PBEsol, harmonic, at constant volume run on Al4Ga6Au2Pt3 (space group R-3m) finished: harmonic Cv(298 K) from PBEsol = 352 J/(mol K)
PBEsol, harmonic, at constant volume run on GeP3 (space group R-3m) finished: harmonic Cv(298 K) from PBEsol = 88.0 J/(mol K)
PBEsol, harmonic, at constant volume run on lithium hydroxide (LiOH) (space group I41/acd) finished: harmonic Cv(298 K) from PBEsol = 45.6 J/(mol K); vs experiment: LiOH (P4/nmm): heat capacity 11.9 cal/(mol K) (298 K)